Compound  Symmetry  Theory  Result
Hf2Ni4AlSi3 (hafnium nickel aluminum silicide)  P-4m2  r2SCAN  G 64.2 GPa; Young's modulus E 172 GPa; ν 0.34; ρ_calc 8.60 g cm⁻³; K 184 GPa; universal elastic anisotropy (A_U) 2.0
Zr-Ru-Au compound Zr2RuAu  P4/mmm  r2SCAN  G 42.2 GPa; Young's modulus E 116 GPa; ν 0.38; ρ_calc 10.7 g cm⁻³; K 162 GPa; universal elastic anisotropy (A_U) 0.29
Y4GeTe3  Cmmm  r2SCAN  G 39 GPa; Young's modulus E 96 GPa
Ba-Ca-La-Au compound BaCa2LaAu4  R-3m  r2SCAN  G 16.8 GPa; Young's modulus E 44.5 GPa; ν 0.32; ρ_calc 8.73 g cm⁻³; K 36.6 GPa; universal elastic anisotropy (A_U) 2.3